Calculated properties

crystal  symmetry  method  CIELAB lightness L*  CIELAB a*  b* (CIELAB color)  CIELAB chroma C*
La₆NiRu₂Cl₃  C2/m, #12  r2SCAN+rVV10  69  1  -1  1
LaScCu2As4  P4mm  r²SCAN  74  0.00  -2  2
CoRuZnSn  F4̄3m, #216  r²SCAN  79  -2  13  13
Sr₂Pt₄Zn₅  Fmmm, #69  r²SCAN  80  0.00  5  5
La₈As₃Te₄Se  R3̄m, #166  r2SCAN+rVV10  55  -7  -6  9
Ni5CuZn6  Cmmm  r²SCAN  78  2  15  15
LaAl2  P6/mmm  r²SCAN  74  0.00  -4  4
Ti₅TaSn₂  P4̄m2, #115  r²SCAN  78  1  3  3
CoInGa₂  Cmcm, #63  r²SCAN  80  0.00  -1  1
CrNi6Rh  P-6m2  r²SCAN  85  0.00  6  6
Zr4GaC2Bi  P-6m2  r²SCAN  76  -3  9  10
LaMgAgIn  F4̄3m, #216  r²SCAN  81  3  3  4